Within r2SCAN+rVV10 shifted to the HSE06 gap, olivine-type Ca2SnS4 is found to have a refractive index at long wavelengths of 2.14, an electronic permittivity of 4.57, a refractive index at 589 nm of 2.23, a birefringence at long wavelengths of 0.089, a birefringence at 589 nm of 0.108 and a Abbe number of 17.

C8H9N3O2 (P-1) was studied in r2SCAN+rVV10 shifted to the HSE06 gap, where its refractive index at long wavelengths equals 1.78, its electronic permittivity equals 3.18, its refractive index at 589 nm equals 1.83, its birefringence at long wavelengths equals 0.465, its birefringence at 589 nm equals 0.529 and its Abbe number equals 21.

Cs2PtC2 (P-3m1) was studied in r2SCAN shifted to the HSE06 gap + spin-orbit coupling, where its refractive index at long wavelengths equals 2.47, its electronic permittivity equals 6.11, its refractive index at 589 nm equals 3.54, its birefringence at long wavelengths equals 1.271, its birefringence at 589 nm equals 3.231 and its onset of direct absorption at 1 per μm equals 1.68 eV.

KAgSn2Br6 (P1) was studied in r2SCAN+rVV10 shifted to the HSE06 gap, where its refractive index at long wavelengths equals 2.15, its electronic permittivity equals 4.63, its refractive index at 589 nm equals 2.28, its birefringence at long wavelengths equals 0.122, its birefringence at 589 nm equals 0.173 and its Abbe number equals 11.

Cs3RbK2Cl6 (C2/m, No. 12) was studied in r2SCAN+rVV10 shifted to the HSE06 gap, where its refractive index at long wavelengths equals 1.57, its electronic permittivity equals 2.46, its refractive index at 589 nm equals 1.59, its birefringence at long wavelengths equals 0.002, its birefringence at 589 nm equals 0.003 and its Abbe number equals 49.

K5Br4F (I4/mmm, No. 139) was studied in r2SCAN+rVV10 shifted to the HSE06 gap, where its refractive index at long wavelengths equals 1.58, its electronic permittivity equals 2.49, its refractive index at 589 nm equals 1.60, its birefringence at long wavelengths equals 0.002, its birefringence at 589 nm equals 0.002 and its Abbe number equals 41.

Within r2SCAN shifted to the HSE06 gap, GdY2N3 (P-3m1, No. 164) is found to have a refractive index at long wavelengths of 3.01, an electronic permittivity of 9.06, a refractive index at 589 nm of 3.02, a birefringence at long wavelengths of 0.014, a birefringence at 589 nm of 0.005 and an onset of direct absorption at 1 per μm of 1.17 eV.

C24H40O2 (P-1, No. 2) was studied in r2SCAN+rVV10 shifted to the HSE06 gap, where its refractive index at long wavelengths equals 1.64, its electronic permittivity equals 2.68, its refractive index at 589 nm equals 1.65, its birefringence at long wavelengths equals 0.111, its birefringence at 589 nm equals 0.125 and its Abbe number equals 49.

Within r2SCAN+rVV10 shifted to the HSE06 gap, K2AmCl6 (P21/c) is found to have a refractive index at long wavelengths of 1.81, an electronic permittivity of 3.29, a refractive index at 589 nm of 1.95, a birefringence at long wavelengths of 0.048, a birefringence at 589 nm of 0.401 and an onset of direct absorption at 1 per μm of 1.92 eV.

Within r2SCAN+rVV10 shifted to the HSE06 gap, HgBF4 (C2/m, No. 12) is found to have a refractive index at long wavelengths of 1.65, an electronic permittivity of 2.72, a refractive index at 589 nm of 1.68, a birefringence at long wavelengths of 0.220, a birefringence at 589 nm of 0.270 and a Abbe number of 25.

Within r2SCAN+U+rVV10 shifted to the HSE06 gap, Fr2NiCl4 (I4/mmm) is found to have a refractive index at long wavelengths of 1.78, an electronic permittivity of 3.17, a refractive index at 589 nm of 1.81, a birefringence at long wavelengths of 0.013, a birefringence at 589 nm of 0.022 and a Abbe number of 31.

Ba2Zr7O16 (R-3) was studied in r2SCAN shifted to the HSE06 gap, where its refractive index at long wavelengths equals 2.06, its electronic permittivity equals 4.26, its refractive index at 589 nm equals 2.10, its birefringence at long wavelengths equals 0.057, its birefringence at 589 nm equals 0.062 and its Abbe number equals 39.

Sr6N3Br2Cl (P-3m1, No. 164) was studied in r2SCAN shifted to the HSE06 gap, where its refractive index at long wavelengths equals 2.08, its electronic permittivity equals 4.34, its refractive index at 589 nm equals 2.19, its birefringence at long wavelengths equals 0.018, its birefringence at 589 nm equals 0.018 and its Abbe number equals 11.

C7H7BrN2S (P-1, No. 2) was studied in r2SCAN+rVV10 shifted to the HSE06 gap, where its refractive index at long wavelengths equals 1.84, its electronic permittivity equals 3.40, its refractive index at 589 nm equals 1.90, its birefringence at long wavelengths equals 0.338, its birefringence at 589 nm equals 0.385 and its Abbe number equals 21.

Within r2SCAN+rVV10 shifted to the HSE06 gap, Rb2VS3 (Cmcm, No. 63) is found to have a refractive index at long wavelengths of 2.26, an electronic permittivity of 5.12, a refractive index at 589 nm of 2.90, a birefringence at long wavelengths of 0.333, a birefringence at 589 nm of 1.250 and an onset of direct absorption at 1 per μm of 2.04 eV.

Within r2SCAN shifted to the HSE06 gap, Na2MgGeO4 (Pc) is found to have a refractive index at long wavelengths of 1.59, an electronic permittivity of 2.53, a refractive index at 589 nm of 1.61, a birefringence at long wavelengths of 0.006, a birefringence at 589 nm of 0.007 and a Abbe number of 46.

CsRuInH6 (P312) was studied in r2SCAN shifted to the HSE06 gap, where its refractive index at long wavelengths equals 2.05, its electronic permittivity equals 4.19, its refractive index at 589 nm equals 2.13, its birefringence at long wavelengths equals 0.193, its birefringence at 589 nm equals 0.242 and its Abbe number equals 17.

Within r2SCAN+rVV10 shifted to the HSE06 gap, RbBiSeS (R3m) is found to have a refractive index at long wavelengths of 2.82, an electronic permittivity of 7.95, a refractive index at 589 nm of 3.22, a birefringence at long wavelengths of 0.275, a birefringence at 589 nm of 0.462 and an onset of direct absorption at 1 per μm of 2.46 eV.

Fr2Ni3S4 (Fmmm, No. 69) was studied in r2SCAN+rVV10 shifted to the HSE06 gap, where its refractive index at long wavelengths equals 2.39, its electronic permittivity equals 5.69, its refractive index at 589 nm equals 2.58, its birefringence at long wavelengths equals 0.187, its birefringence at 589 nm equals 0.223 and its onset of direct absorption at 1 per μm equals 2.81 eV.

SrIn(BF4)F2 (P1, No. 1) was studied in r2SCAN+rVV10 shifted to the HSE06 gap, where its refractive index at long wavelengths equals 1.57, its electronic permittivity equals 2.48, its refractive index at 589 nm equals 1.61, its birefringence at long wavelengths equals 0.041, its birefringence at 589 nm equals 0.059 and its Abbe number equals 21.

Within r2SCAN shifted to the HSE06 gap, LuScO3 (P6_3/mmc, No. 194) is found to have a refractive index at long wavelengths of 1.94, an electronic permittivity of 3.76, a refractive index at 589 nm of 1.97, a birefringence at long wavelengths of 0.013, a birefringence at 589 nm of 0.012 and a Abbe number of 45.

MgTiO(BO3) (P21/c) was studied in r2SCAN+U shifted to the HSE06 gap, where its refractive index at long wavelengths equals 1.84, its electronic permittivity equals 3.37, its refractive index at 589 nm equals 1.87, its birefringence at long wavelengths equals 0.043, its birefringence at 589 nm equals 0.055 and its Abbe number equals 23.

MgMnF4 (P2_1/c, No. 14) was studied in r2SCAN+U shifted to the HSE06 gap, where its refractive index at long wavelengths equals 1.44, its electronic permittivity equals 2.08, its refractive index at 589 nm equals 1.45, its birefringence at long wavelengths equals 0.020, its birefringence at 589 nm equals 0.021 and its Abbe number equals 88. In the lab, MgMnF4 (phase not stated) shows a refractive index of 1.42 (at 589 nm, middle principal value).

BaHgO2 (R-3m, No. 166) was studied in r2SCAN shifted to the HSE06 gap, where its refractive index at long wavelengths equals 1.88, its electronic permittivity equals 3.53, its refractive index at 589 nm equals 1.93, its birefringence at long wavelengths equals 0.292, its birefringence at 589 nm equals 0.331 and its Abbe number equals 24.

UIBr3 (C2/m, No. 12) was studied in r2SCAN+rVV10 shifted to the HSE06 gap, where its refractive index at long wavelengths equals 2.02, its electronic permittivity equals 4.10, its refractive index at 589 nm equals 2.12, its birefringence at long wavelengths equals 0.149, its birefringence at 589 nm equals 0.199 and its onset of direct absorption at 1 per μm equals 2.62 eV.

Within r2SCAN shifted to the HSE06 gap, SrCu2O3 (Cmmm) is found to have a refractive index at long wavelengths of 2.32, an electronic permittivity of 5.37, a refractive index at 589 nm of 2.50, a birefringence at long wavelengths of 0.954, a birefringence at 589 nm of 1.260 and an onset of direct absorption at 1 per μm of 3.53 eV.

Within r2SCAN shifted to the HSE06 gap, Ta9O21(AsO4) (I-4) is found to have a refractive index at long wavelengths of 2.05, an electronic permittivity of 4.20, a refractive index at 589 nm of 2.10, a birefringence at long wavelengths of 0.049, a birefringence at 589 nm of 0.053 and a Abbe number of 28.

Within r2SCAN+rVV10 shifted to the HSE06 gap, Cs2PuI2Br4 (I4/mmm, No. 139) is found to have a refractive index at long wavelengths of 1.96, an electronic permittivity of 3.85, a refractive index at 589 nm of 2.13, a birefringence at long wavelengths of 0.093, a birefringence at 589 nm of 0.156 and an onset of direct absorption at 1 per μm of 2.24 eV.

Within r2SCAN shifted to the HSE06 gap, Ag2C2O5 (P1, No. 1) is found to have a refractive index at long wavelengths of 1.79, an electronic permittivity of 3.21, a refractive index at 589 nm of 1.82, a birefringence at long wavelengths of 0.232, a birefringence at 589 nm of 0.246 and a Abbe number of 40.

Within r2SCAN+rVV10 shifted to the HSE06 gap, Mg3Ge2O5(OH)4 (P31m, No. 157) is found to have a refractive index at long wavelengths of 1.61, an electronic permittivity of 2.58, a refractive index at 589 nm of 1.62, a birefringence at long wavelengths of 0.042, a birefringence at 589 nm of 0.042 and a Abbe number of 56.

Within r2SCAN+rVV10 shifted to the HSE06 gap, CsGaAsH (P3m1, No. 156) is found to have a refractive index at long wavelengths of 2.64, an electronic permittivity of 6.99, a refractive index at 589 nm of 3.12, a birefringence at long wavelengths of 0.431, a birefringence at 589 nm of 0.829 and an onset of direct absorption at 1 per μm of 1.75 eV.

Eu2(CO3)3 (C2, No. 5) was studied in r2SCAN shifted to the HSE06 gap, where its refractive index at long wavelengths equals 1.71, its electronic permittivity equals 2.94, its refractive index at 589 nm equals 1.79, its birefringence at long wavelengths equals 0.016, its birefringence at 589 nm equals 0.022 and its Abbe number equals 8.6.